Ta4InC2P (#187) by DFT-PBEsol → elastic stiffness coefficient c33 334.7 GPa, elastic stiffness coefficient c44 151.3 GPa, Poisson's ratio (Voigt–Reuss–Hill average) 0.259, longitudinal wave velocity of the polycrystalline aggregate 5.330 km s⁻¹, speed of sound (shear waves, polycrystal) 3.041 km s⁻¹, Debye characteristic temperature from elastic data 414.5 K
A15 Mo3Si (Pm-3n) by MS2 → elastic stiffness coefficient c33 506 GPa, elastic stiffness coefficient c44 120 GPa, elastic stiffness coefficient c66 120 GPa; vs observed: C44 130 GPa (single crystal, nanoindentation)
Ni3V2O8 (Cmce) by AM05 → elastic stiffness coefficient c33 232 GPa, elastic stiffness coefficient c44 60.9 GPa, elastic stiffness coefficient c66 63.2 GPa
VRhNi2 (P4/mmm) by DFT-r2SCAN → elastic stiffness coefficient c33 365.6 GPa, elastic stiffness coefficient c44 161.4 GPa, Poisson's ratio (Voigt–Reuss–Hill average) 0.288, longitudinal wave velocity of the polycrystalline aggregate 6.588 km s⁻¹, speed of sound (shear waves, polycrystal) 3.594 km s⁻¹, Debye characteristic temperature from elastic data 524.5 K
hedenbergite (CaFeSi2O6) by DFT-r2SCAN → elastic stiffness coefficient c33 260 GPa, elastic stiffness coefficient c44 65.2 GPa, elastic stiffness coefficient c66 39.1 GPa
Ta2AlC MAX phase (#194) by r2SCAN+rVV10 → elastic stiffness coefficient c33 355 GPa, elastic stiffness coefficient c44 165 GPa, elastic stiffness coefficient c66 114 GPa